r²SCAN+rVV10 gives Np-237 Mossbauer data on C2H10F10N2Np2 [C2/c, monoclinic] an isomer shift against NpAl2 (Np) of -5 mm/s.

r²SCAN with HSE06 band edges gives the point defect As_P in Mg3Si6P8 [P4_332, cubic] (8c site (0.35, 0.35, 0.35), most favorable growth conditions for this defect) a formation energy with Fermi level at valence band top (charge 0) of 0.05 eV and a formation energy with Fermi level at valence band top (charge -2) of 5.92 eV.

a dielectric-dependent hybrid+SOC predicts that the BaSnO3–SrHfO3 heterointerface, (001) orientation, at the in-plane lattice constant of SrHfO3 has a hole barrier from the first layer into the second of -0.070 eV, a calculated first layer's gap of 3.259 eV and a calculated second layer's gap of 6.437 eV.

HSE gives Al on Ge's site in CdIn2GeAs4 [I-42m] a transition level above valence band (0/-1) of 0.02 eV and a transition level below conduction band (0/-1) of 0.45 eV.

r²SCAN+U gives MnBa2O3F [P4/nmm, tetragonal] (evaluated at temperature T = 300 K) a frequency below which heat is carried in 100 nm grains (50%) of 76 cm-1 and a frequency below which heat is carried in 100 nm grains (90%) of 274 cm-1.

r²SCAN gives AlB2-type scandium diboride (evaluated at temperature T = 600 K) a frequency below which heat is carried (50%) of 178 cm-1 and a frequency below which heat is carried (90%) of 577 cm-1.

r²SCAN+SOC gives PbS [Pnma] (remark: The undoped crystal's own electrons and holes change the coefficient by 10 μV/K or more up to 10¹⁸ per cm³ at 900 K, and the second set's often at heavier doping and lower temperature too. Those values hang on the gap, and on giving electrons and holes the same relaxation time. r2SCAN usually makes a gap too narrow. HSE06 gives these bands a gap of 1.31 eV) a undoped conductivity over relaxation time (a, 600 K) of 0.00016 ×10¹⁸ per Ω m s, a undoped conductivity over relaxation time (a, 900 K) of 0.014 ×10¹⁸ per Ω m s, a undoped conductivity over relaxation time (b, 600 K) of 0.00029 ×10¹⁸ per Ω m s, a undoped conductivity over relaxation time (b, 900 K) of 0.018 ×10¹⁸ per Ω m s, a undoped conductivity over relaxation time (c, 600 K) of 0.00024 ×10¹⁸ per Ω m s and a undoped conductivity over relaxation time (c, 900 K) of 0.014 ×10¹⁸ per Ω m s.

r²SCAN+rVV10 with HSE06 band edges gives Se on Mo's site in 2H-MoSeS [P63mc] (in the growth that favours it most) (remark: further charges may be stable) a formation energy with Fermi level in mid gap of 3.62 eV.

r²SCAN+rVV10 predicts that hexagonal Mg (10-11)/tetragonal MnO2 (110) (remark: this method failed a lab check: work of separation) has a work of separation of 4.31 J/m².

r²SCAN predicts that CrMo2V3 [Cmmm, orthorhombic] has a field gradient Vzz (Cr) of -0.58 ×10²¹ V/m², a field gradient's asymmetry (Cr) of 0.17, a quadrupole coupling size (Cr) of 2.11 MHz and a highest NQR line (Cr) of 1.06 MHz.

r²SCAN+rVV10 predicts that RbCuCl3 [Pbcn] has a net magnetic moment of 0.00 μB/atom.

r²SCAN gives ZrTaP3O12 [R3c, rhombohedral] an energy above hull of 0.0 meV/atom, a cohesive energy of 6.25 eV/atom, a density of 3.67 g/cm³ and a formation energy with spin-orbit coupling of -2.848 eV/atom.